Within r²SCAN+rVV10, Fr2AgNbS4 (space group Fddd, orthorhombic) is found to have a unit cell volume of 2113 Å³ and a number of atoms in the cell of 64.
Within HSE12, BaPt2Al2 (space group I4/mmm, tetragonal) is found to have a conventional cell volume of 218.3 Å³ and a number of formula units Z of 2.